Q: What does DFT-LDA give for Co1 Mn1 Pt1 V1 in Pmmm, #47?
A: The volume of the conventional unit cell (4 atoms) is 46.94 Å³.